Simulation summary

Crystal & Space group & Method & Result \\
\hline
orthorhombic Nb2O5 & Pbam, No. 55 & PBEsol & volume of the conventional unit cell (Z = 2) 242.6 Å³; volume per atom 17.33 Å³ \\
triclinic P2Br7Cl11 & P1, No. 1 & r2SCAN+D4 & unit-cell volume (20 atoms) 643.0 Å³; volume per atom 32.15 Å³ \\